r2SCAN meta-GGA predicts that tetragonal BIrNa₃ (space group P4/nmm) has a unit cell volume (Z = 10) of 1238 Å³ and a volume per atom of 24.76 Å³. DFT-LDA gives rhombohedral ordered Mg₀.₅Zn₀.₅Se (space group R3m) a unit cell volume (hexagonal axes, 12 atoms) of 282.0 Å³. DFT-LDA gives monoclinic gallium oxide a unit cell volume (Z = 4) of 204.4 Å³ and a volume per atom of 10.22 Å³. r2SCAN+rVV10 gives rhombohedral AlCoTe₃ (space group R3m) a unit cell volume (hexagonal axes) of 395.4 Å³ and a number of formula units Z of 3. HSE06+D3 gives monoclinic arsenic trioxide (As₂O₃) (space group Cc) a unit cell volume (Z = 4) of 320.6 Å³ and a volume per atom of 16.03 Å³. r2SCAN meta-GGA predicts that NaCu4FeO8 (space group F-43m) has a unit cell volume of 585.2 Å³ and a number of formula units Z of 4. HISS predicts that monoclinic Ge₂In (space group C2/m) (remark: doubtful) has a unit cell volume of 126.1 Å³ and a number of formula units Z of 2. HSEsol predicts that tetragonal CFeLa (space group P4/nmm) has a unit cell volume of 100.6 Å³, a number of formula units Z of 2 and a volume per atom of 16.77 Å³.